r2SCAN + spin-orbit coupling gives BaFeB in No. 129 a m_orb(Fe) for M ∥ a of 0.037 μ_B.

r2SCAN+U+rVV10 predicts that TlMnSnBr6 in No. 149 has an in-plane (ab) hole effective mass of 8.9 m0 and an effective hole mass along the crystallographic c axis of 13 m0.

r2SCAN+rVV10 predicts that I4/mcm TlInSe2(211) on R-3m LiRhO2(10-14) has a W_sep of 1.04 J/m2, a smallest cross-interface atomic separation of 2.14 Å and an interfacial dipole of 0.0391 eV.

r²SCAN predicts that Cs2NaTbF6 in Fm-3m (remark: 4f levels left out) has an energy above hull (E_hull) of 0.0 meV/atom and a density ρ of 5.04 g/cm³.